Calculated properties

Q: What does DFT (r2SCAN) give for intermetallic Y₈CuZn₂ (space group C2/m)?
A: The yttrium 4d occupation number per atom is 2.2, the centre of gravity of the occupied Y 4d states with respect to the Fermi energy is -1.27 eV, the copper 3d occupation number per atom is 9.7, the centre of gravity of the occupied Cu 3d states with respect to the Fermi energy is -3.07 eV, the zinc 3d occupation number per atom is 9.9 and the centre of gravity of the occupied Zn 3d states with respect to the Fermi energy is -7.27 eV.

Q: What does r2SCAN+rVV10 with HSE06 band edges give for the WSSe/MoS₂ vdW heterojunction?
A: The band offset CBM(top layer) − CBM(bottom layer) is 0.810 eV.